When CaHf3N4 (space group Pm-3m) is calculated with r2SCAN+rVV10, the unit-cell volume (Z = 1) is 95.12 Å³.
When ThUSb2 (space group P4/mmm) is calculated with r²SCAN, the conventional cell volume is 129.3 Å³ and the number of atoms in the cell is 4.
We ran PET-MAD-S 1.6 (machine-learned potential) on Mo2P2O (space group R-3m) and found that its cell volume V (hexagonal axes, 15 atoms) is 271.7 Å³.
When ErTaO4 (space group P2/c) is calculated with r²SCAN, the cell volume V is 144.1 Å³, the number of atoms in the cell is 12 and the volume per atom is 12.01 Å³.
When Ba2TiRuO6 (space group I4/mmm) is calculated with r²SCAN, the volume of the conventional unit cell is 255.4 Å³ and the number of formula units Z is 2.
When BaCdBiAs (space group I4/mmm) is calculated with r²SCAN, the cell volume is 492.6 Å³, the number of formula units Z is 4 and the volume per atom is 30.79 Å³.
When LaZnGe (space group P63/mmc) is calculated with HSE06, the unit cell volume (6 atoms) is 139.5 Å³ and the volume per atom is 23.25 Å³.
When BaCa3Sn2Sb4 (space group C2) is calculated with PBEsol, the unit-cell volume is 602.3 Å³, the number of formula units Z is 2 and the volume per atom is 30.11 Å³.
We ran r2SCAN+rVV10 on CsSm2CuSe4 (space group Cmcm) and found that its volume of the unit cell is 891.8 Å³ and its number of formula units Z is 4.
When cubic perovskite SrNbO3 is calculated with PBEsol, the unit cell volume (5 atoms) is 64.89 Å³.
When Sn (space group Fm-3m) is calculated with PBE, the cell volume V (4 atoms) is 112.5 Å³ and the volume per atom is 28.12 Å³.
When AgScS2 (space group Pbcn) is calculated with r2SCAN+rVV10, the conventional cell volume is 300.3 Å³, the number of formula units Z is 4 and the volume per atom is 18.77 Å³.
We ran PET-OMat-S (machine-learned potential) on Ba3Bi2 (space group P-3m1) and found that its conventional cell volume (Z = 1) is 240.2 Å³.
When zinc-blende ScN (space group F-43m) is calculated with PET-OMat-S (machine-learned potential), the cell volume (Z = 4) is 117.3 Å³.
When Y3Ga3Al (space group C2/m) is calculated with r²SCAN, the cell volume V is 625.8 Å³ and the number of atoms in the cell is 28.
We ran MACE-MPA-0 (machine-learned potential) on Ga3As2Sb (space group I-4m2) and found that its conventional cell volume (Z = 2) is 308.2 Å³.
When Ce2PtGa (space group Amm2) is calculated with r²SCAN, the cell volume V is 199.2 Å³, the number of formula units Z is 2 and the volume per atom is 24.90 Å³.
We ran r²SCAN on Fe2InO4 (space group C2/m) and found that its unit cell volume is 165.2 Å³, its number of formula units Z is 2 and its volume per atom is 11.80 Å³.
When Y12AlSn3 (space group P4/mmm) is calculated with r²SCAN, the volume of the unit cell (Z = 1) is 448.3 Å³.
We ran r2SCAN+rVV10 on Y2CuSb4 (space group P-4m2) and found that its cell volume (7 atoms) is 174.9 Å³.
When Sr6AlInN6 (space group P-6) is calculated with PBEsol, the volume of the unit cell is 272.6 Å³ and the number of formula units Z is 1.
When μ-Nb6Co7 (space group R-3m) is calculated with PET-OMat-S (machine-learned potential), the unit cell volume (hexagonal axes, Z = 3) is 537.0 Å³ and the volume per atom is 13.77 Å³.
When TaMnRh2 (space group P4/mmm) is calculated with HSE06 (remark: doubtful: it relaxed to a cell whose proportions differ from the given one's by over 8%), the conventional cell volume (4 atoms) is 59.41 Å³.
We ran PBEsol on LiTaO3 (space group Cmcm) and found that its conventional cell volume is 279.5 Å³ and its number of atoms in the cell is 20.
We ran r2SCAN+rVV10 on Rb2KLuCl6 (space group Fm-3m) and found that its unit cell volume (40 atoms) is 1297 Å³ and its volume per atom is 32.43 Å³.
When Na6SbOI (space group F-43m) is calculated with r2SCAN+rVV10, the volume of the unit cell is 893.9 Å³, the number of formula units Z is 4 and the volume per atom is 24.83 Å³.
When orthorhombic Ba(H2PO4)2 is calculated with r²SCAN, the conventional cell volume (60 atoms) is 688.8 Å³.
We ran HSEsol on SrAuP (space group P63/mmc) and found that its unit cell volume is 134.3 Å³, its number of formula units Z is 2 and its volume per atom is 22.38 Å³.
When ordered CdSe0.5Te0.5 (space group P3m1) is calculated with r²SCAN, the cell volume is 128.0 Å³, the number of atoms in the cell is 4 and the volume per atom is 31.99 Å³.
We ran r²SCAN on Hg3SnH4 (space group P-1) and found that its unit cell volume (8 atoms) is 153.5 Å³ and its volume per atom is 19.19 Å³.
We ran r²SCAN on ScAlCO (space group R-3m) and found that its conventional cell volume (hexagonal axes, Z = 6) is 278.4 Å³.
When Co2Cu7 (space group P-31m) is calculated with LDA, the volume of the unit cell is 95.90 Å³ and the number of atoms in the cell is 9.